Ga5CuSc3 (space group #189)
functional: r²SCAN
Cu quadrupolar coupling magnitude: 0.452 MHz
highest nuclear quadrupole resonance frequency of copper: 0.226 MHz

Ag2SiTe3(11-1) slab (space group #9), top layer Ag, then Ag and Te, from the bulk band edges
functional: r2SCAN+rVV10
surface electron affinity: 4.5 eV

HgCsHF6 (space group #8)
functional: r²SCAN
electric field gradient V_zz at Cs: 2.14 ×10²¹ V/m²
η_Q(Cs): 0.62
Cs quadrupolar coupling magnitude: 0.178 MHz
highest nuclear quadrupole resonance frequency of cesium: 0.037 MHz
electric field gradient V_zz at H: 1.80 ×10²¹ V/m²
η_Q(H): 0.05

Be2NaCs3H8 (space group #164)
functional: HSE
computed band gap: 5.3 eV

Sc6Ge2Te3S (space group #12)
functional: r²SCAN
electric field gradient V_zz at Ge: 0.50 ×10²¹ V/m²
η_Q(Ge): 0.53
Ge quadrupolar coupling magnitude: 2.38 MHz
highest nuclear quadrupole resonance frequency of germanium: 0.388 MHz
electric field gradient V_zz at S: 0.99 ×10²¹ V/m²
η_Q(S): 0.19

TaAu3Te4 (space group #215)
functional: GGA-PBEsol
electron effective mass m*: 0.84 m0

1T-HfS2 (space group #164), ε_biax = -0.75% in the (0001) plane
functional: DFT-LDA
cell volume per atom: 21 Å³ per atom

TiV5Sn2 (space group P-4m2)
functional: r²SCAN
Curie-Weiss temperature θ_CW: -1580 K

In0.75Ga0.25P/In0.6875Ga0.3125As on InP(001)
functional: HSE06 + spin-orbit coupling
CBO (second layer − the first layer): -0.456 eV
VBO (first layer − the second layer): -0.404 eV
computed band gap E_g of the first layer: 1.337 eV
computed band gap E_g of the second layer: 0.477 eV

AuCoO2 (space group #194)
functional: r2SCAN+U
max. phonon frequency: 699 cm⁻¹
highest long-wavelength LO phonon frequency ω_LO: 699 cm⁻¹
mean vibrational frequency: 386 cm⁻¹
Debye temperature θ_D from the average phonon frequency: 740 K
largest phonon DOS gap: 38 cm⁻¹
zero-point energy correction: 71.7 meV atom⁻¹

ZnSrBaSeO6 (space group #216)
functional: GGA-PBEsol
remark: doubtful: the cell and its end members may not have kept one structure
energy of mixing ΔE_mix (reference states: Ba2ZnSeO6 and Sr2ZnSeO6, both in space group Fm-3m): 8.561 meV atom⁻¹

C8H7IO2Ru (space group P-1)
functional: r2SCAN+rVV10 shifted to the HSE06 gap
RI (long-wavelength limit): 1.90
electronic dielectric constant: 3.63
index of refraction at 589 nm: 1.96
long-wavelength Δn: 0.142
589 nm birefringence: 0.174
Abbe number V_d: 22

RuCuO3 (space group #161)
functional: r²SCAN
ρ: 6.91 g/cm3
energy above the lowest-energy combination of other phases: 130 meV atom⁻¹
cohesive energy of the solid: 4.64 eV/atom
Fermi-level density of states: 0.24 per eV per atom

ZnMg2Y (space group #216)
functional: r²SCAN
modulus of rigidity (G): 33.0 GPa
E-modulus: 81.6 GPa
Poisson coefficient: 0.24
ρ: 3.89 g/cm3
modulus of hydrostatic compression: 51.7 GPa
universal anisotropy: 0.80

K2UO4 (space group Pbam)
functional: HSE
computed smallest direct gap: 4.02 eV
computed electronic band gap E_g with SOC included: 3.65 eV
computed lowest direct bandgap including spin-orbit interaction: 3.67 eV

Ga4Sc3Ca (space group #123)
functional: r²SCAN
Ca 3d partial density of states at the Fermi level per eV per Ca atom: 0.26
Sc 3d partial density of states at the Fermi level per eV per Sc atom: 0.72
Ga 4s partial density of states at the Fermi level per eV per Ga atom: 0.029
Ga 4p partial density of states at the Fermi level per eV per Ga atom: 0.20